Computed values

With DFT (r2SCAN), we obtain for the Co-Ni-Ir compound CoNiIr2 in C2/m, no. 12 a d ln M/d ln V of 1.88 and a bulk modulus of elasticity of 269 GPa.

With DFT (r2SCAN), we obtain for Gd3SnO in Pm-3m a d ln M/d ln V of 0.14 and a bulk modulus of elasticity of 81.0 GPa.

With r²SCAN+rVV10, we obtain for Zn3MnTe4 in P-43m a d ln M/d ln V of 0.09 and a bulk modulus of elasticity of 49.2 GPa.

Calculations on the calcium zirconium cobalt phosphide CaZrCo4P4 in P4/mmm, no. 123 with DFT (r2SCAN) yield a d ln M/d ln V of 1.20 and a bulk modulus of elasticity of 148 GPa.

Calculations on the Zr-Mn-Zn compound ZrMnZn11 in C2/m, no. 12 with DFT (r2SCAN) yield a d ln M/d ln V of 0.57 and a bulk modulus of elasticity of 103 GPa.

Calculations on A-site-ordered BaLaMn2O6 with r²SCAN+U yield a d ln M/d ln V of 0.49 and a bulk modulus of elasticity of 174 GPa.

With r²SCAN+rVV10, we obtain for the calcium lanthanum phosphide CaLaP in I4/mmm, no. 139 a d ln M/d ln V of -4.42 and a bulk modulus of elasticity of 58.3 GPa.

Calculations on V2RuPt in C2/m with DFT (r2SCAN) yield a d ln M/d ln V of 15.9 and a bulk modulus of elasticity of 238 GPa.

With DFT (r2SCAN), we obtain for the Hf-Mn-Co compound Hf5MnCo4 in P4/mmm, no. 123 a d ln M/d ln V of 1.74 and a bulk modulus of elasticity of 156 GPa.

With DFT (r2SCAN), we obtain for the Ti-Co-Ni compound Ti4CoNi in P4/mmm, no. 123 a d ln M/d ln V of 2.38 and a bulk modulus of elasticity of 146 GPa.

Calculations on the V-Cu-Zn compound VCu4Zn5 in P4/mmm, no. 123 with DFT (r2SCAN) yield a d ln M/d ln V of 1.85 and a bulk modulus of elasticity of 130 GPa.

With DFT (r2SCAN), we obtain for the Hf-V-Ru compound HfV4Ru5 in P4/mmm, no. 123 a d ln M/d ln V of 5.85 and a bulk modulus of elasticity of 237 GPa.

With DFT (r2SCAN), we obtain for the chromium manganese rhodium germanide CrMnRhGe in F-43m, no. 216 a d ln M/d ln V of 1.10.

With DFT (r2SCAN), we obtain for the La-Ti-Pd-Sn compound La2TiPd3Sn4 in P-4m2, no. 115 a d ln M/d ln V of 5.25 and a bulk modulus of elasticity of 93.5 GPa.

With DFT (r2SCAN), we obtain for the Ti-Pd-Au compound TiPdAu6 in C2/m, no. 12 a d ln M/d ln V of 7.79 and a bulk modulus of elasticity of 158 GPa.

With DFT (r2SCAN), we obtain for the manganese vanadium sulfide MnV3S8 in P63mc, no. 186 a d ln M/d ln V of 1.18 and a bulk modulus of elasticity of 57.9 GPa.

Calculations on the Zr-Co-Pd compound Zr8Co3Pd in C222, no. 21 with DFT (r2SCAN) yield a d ln M/d ln V of 7.18 and a bulk modulus of elasticity of 97.1 GPa.

Calculations on Ca2La2Y in P-3m1 with DFT (r2SCAN) yield a d ln M/d ln V of 0.63 and a bulk modulus of elasticity of 23.6 GPa.

With DFT (r2SCAN), we obtain for the Sc-W-Fe compound Sc2WFe3 in P63/mmc, no. 194 a d ln M/d ln V of 1.57 and a bulk modulus of elasticity of 124 GPa.

With DFT (r2SCAN), we obtain for the niobium manganese germanide NbMn6Ge6 in P6/mmm, no. 191 a d ln M/d ln V of 0.95 and a bulk modulus of elasticity of 149 GPa.

Calculations on the strontium manganese gold antimonide Sr2MnAu3Sb4 in P-4m2, no. 115 with r²SCAN+rVV10 yield a d ln M/d ln V of 0.32 and a bulk modulus of elasticity of 68.2 GPa.

With DFT (r2SCAN), we obtain for the thorium iron silicide ThFe2Si2 in I4/mmm, no. 139 a d ln M/d ln V of 1.59 and a bulk modulus of elasticity of 125 GPa.

With DFT (r2SCAN), we obtain for Mn3CrS6 in R-3 a d ln M/d ln V of 0.36 and a bulk modulus of elasticity of 61.3 GPa.

Calculations on the Sc-Co-In compound Sc12Co6In in Im-3, no. 204 with DFT (r2SCAN) yield a d ln M/d ln V of 4.54 and a bulk modulus of elasticity of 73.6 GPa.